Simulation summary

## Hg$_2$BeTe$_3$ (#36), tellurium-on-mercury antisite defect (Te$_{Hg}$), optimal growth conditions for forming the defect
r²SCAN+rVV10 with HSE06 band edges results
remark: further charges may be stable
E$_{form}$ (E$_F$ at midgap): 1.33 eV

## ordered GeSe$_{0.25}$S$_{0.75}$ (#2), gallium substituting for germanium (Ga$_{Ge}$), 2i site at (0.38, 0.25, 0.88), under the growth conditions most favorable for the defect
r²SCAN+rVV10 with HSE06 band edges results
E$_{form}$ (E$_F$ at midgap): 0.86 eV

## Au$_3$ScO$_6$ (#2), interstitial hydrogen atom (H$_{i}$), in equilibrium with the host's decomposition products
r²SCAN with HSE06 band edges results
remark: further charges may be stable
E$_{form}$ (E$_F$ at midgap): 0.64 eV

## ordered In$_{0.5}$Al$_{0.5}$N (#33), indium monovacancy (V$_{In}$), in equilibrium with the host's decomposition products
r²SCAN with HSE06 band edges results
E$_{form}$ (E$_F$ at midgap): 6.09 eV